Simulation summary

| Compound | Space group | Method | Result |
|---|---|---|---|
| SnHf2S4Se2 | #8 | DFT-LDA | unit cell volume (18 atoms) 403.7 Å³; volume per atom 22.43 Å³ |
| monoclinic GaInO3 | #12 | MACE-MPA-0 (machine-learned potential) | unit cell volume (Z = 4) 257.2 Å³ |
| Sn3GeSe4 | #13 | DFT (PBEsol) | unit cell volume 401.2 Å³; number of atoms in the cell 16 |
| ZnBeTeSe | #1 | r²SCAN+D3(BJ)-ATM+SOC | unit cell volume 269.0 Å³; number of formula units Z 3 |
| SnLa6Ge | #123 | DFT (r2SCAN) | unit cell volume (8 atoms) 245.0 Å³; volume per atom 30.63 Å³ |
| MoSiC2 | #160 | PET-OMat-S (machine-learned potential) | unit cell volume (hexagonal axes) 139.5 Å³; number of formula units Z 3; volume per atom 11.63 Å³ |
| BaRbSb | #194 | AM05 | unit cell volume (6 atoms) 244.6 Å³ |
| AlTi2SmN | #123 | DFT (PBEsol) | unit cell volume (Z = 1) 82.01 Å³ |
| AlGaAsSb | #156 | DFT (PBE) | unit cell volume (4 atoms) 107.5 Å³ |
| BiPb4In2 | #166 | DFT-LDA | unit cell volume (hexagonal axes, Z = 3) 590.1 Å³ |
| AgNa2PO4 | #121 | MACE-MPA-0 (machine-learned potential) | unit cell volume (16 atoms) 227.3 Å³; volume per atom 14.20 Å³ |
| PtRhSi | F-43m | HSEsol | unit cell volume (Z = 4) 172.1 Å³ |
| CoMnCsCl6 | #149 | MACE-MPA-0 (machine-learned potential) | unit cell volume (Z = 1) 281.6 Å³ |
| strontium stannate | #63 | DFT (r2SCAN) | unit cell volume (20 atoms) 266.2 Å³ |
| Pt8Rh | #139 | DFT (r2SCAN) | unit cell volume (18 atoms) 273.8 Å³ |
| InTi2N | #194 | PET-MAD-S 1.6 (machine-learned potential) | unit cell volume 115.3 Å³; number of atoms in the cell 8; volume per atom 14.42 Å³ |
| Zn2MgO3 | #156 | SevenNet-0 (machine-learned potential) | unit cell volume (12 atoms) 148.1 Å³; volume per atom 12.35 Å³ |
| NbPdS2 | R-3m | AM05 | unit cell volume (hexagonal axes) 205.0 Å³; number of atoms in the cell 12 |
| germanium | #206 | SevenNet-l3i5 (machine-learned potential) | unit cell volume 352.0 Å³; number of atoms in the cell 16 |
| NdZr3Ta2 | P-3m1 | DFT (r2SCAN) | unit cell volume 136.6 Å³; number of formula units Z 1 |
| NiRuLa2O6 | #123 | MACE-MPA-0 (machine-learned potential) | unit cell volume 123.4 Å³; number of formula units Z 1 |
| Ga2Nb | #63 | DFT (r2SCAN) | unit cell volume 194.4 Å³; number of formula units Z 4; volume per atom 16.20 Å³ |
| γ-titanium aluminide | - | EAM (force field) | unit cell volume (Z = 1) 33.46 Å³ |
| ZnCaGe | #189 | DFT (r2SCAN) | unit cell volume (9 atoms) 183.1 Å³ |